Formula & Space group & Theory & Volume of the unit cell (hexagonal axes, 21 atoms) [Å³] \\
\hline
PtCu6 & R-3 & r2SCAN & 253.9 \\